With DFT (PBEsol), we obtain for In2GaP2As (space group Cm) a lowest optical phonon at the zone centre (negative if imaginary) of 57.30 cm⁻¹. Calculations on ordered CdS₀.₅Se₀.₅ (space group I4₁/amd) (+0.75% (001) biaxial strain) with r2SCAN meta-GGA yield a lowest optical phonon at the zone centre (negative if imaginary) of 47.42 cm⁻¹. Calculations on Sr₃Hg₂Mg₂P₄ (space group P3̄m1) with PET-OMAD-S (machine-learned potential) yield a lowest optical phonon at the zone centre (negative if imaginary) of 47.07 cm⁻¹. Calculations on Sc₂ZnSnO₆ (space group R3) with MACE-MPA-0 (machine-learned potential) yield a lowest optical phonon at the zone centre (negative if imaginary) of 91.61 cm⁻¹. Calculations on Pd₇Co (space group Fm3̄m) with MACE-MPA-0 (machine-learned potential) yield a lowest optical phonon at the zone centre (negative if imaginary) of 57.58 cm⁻¹. With DFT (PBEsol), we obtain for LiZrPtGa (space group F4̄3m) (+4.5% equibiaxial strain in (001), other strain components zero) a lowest optical phonon at the zone centre (negative if imaginary) of 124.9 cm⁻¹, a mean electronic relative permittivity of 19.40 and a long-wavelength refractive index (mean over directions) of 4.405. Calculations on Ba₄PI₄Br (space group C2/m) (-0.8% (100) biaxial strain) with DFT (PBEsol) yield a lowest optical phonon at the zone centre (negative if imaginary) of 15.87 cm⁻¹, a mean electronic relative permittivity of 4.351 and a long-wavelength refractive index (mean over directions) of 2.086. Calculations on spinel MgV₂O₄ (space group Fd3̄m) (uniaxially strained by +1.6% along [001]) with r2SCAN meta-GGA (remark: not the ground state; doubtful: the result may have an error that comes from the set-up or the analysis) yield a lowest optical phonon at the zone centre (negative if imaginary) of -1416 cm⁻¹. Calculations on RhGe₂ (space group I4/mcm) with optB88-vdW yield a lowest optical phonon at the zone centre (negative if imaginary) of 89.95 cm⁻¹. Calculations on ordered BaMg₀.₅Cd₁.₅Ge₂ (space group C222) with PET-MAD-S 1.6 (machine-learned potential) yield a lowest optical phonon at the zone centre (negative if imaginary) of 32.49 cm⁻¹. Calculations on ZrSn₃S₇Se (space group P3m1) (applied [112̄0]–[11̄00] shear of +2.25%) with r2SCAN+D3(BJ) yield a lowest optical phonon at the zone centre (negative if imaginary) of 18.01 cm⁻¹. Calculations on Ag₂CuMg (space group Pmm2) with HSE03 yield a lowest optical phonon at the zone centre (negative if imaginary) of 96.77 cm⁻¹. Calculations on AgCd₂GaSe₄ (space group I4̄2m) with r2SCAN meta-GGA yield a lowest optical phonon at the zone centre (negative if imaginary) of 33.04 cm⁻¹, a mean lattice thermal conductivity at 300 K of 2.062 W/(m K), a lattice thermal conductivity across the c axis at 300 K of 2.055 W/(m K), a lattice thermal conductivity along the c axis at 300 K of 2.076 W/(m K) and a mean lattice thermal conductivity at 300 K with a single isotope of each element of 2.073 W/(m K). Calculations on RbCrS₂ (space group R3m) (+1% (101̄0) biaxial strain) with SevenNet-l3i5 (machine-learned potential) yield a lowest optical phonon at the zone centre (negative if imaginary) of 72.41 cm⁻¹. Calculations on Sc3MoRu4 (space group P4/mmm) with DFT (PBEsol) yield a lowest optical phonon at the zone centre (negative if imaginary) of 74.35 cm⁻¹. Calculations on CuSc₂InN (space group P4/mmm) with N12 yield a lowest optical phonon at the zone centre (negative if imaginary) of 80.34 cm⁻¹.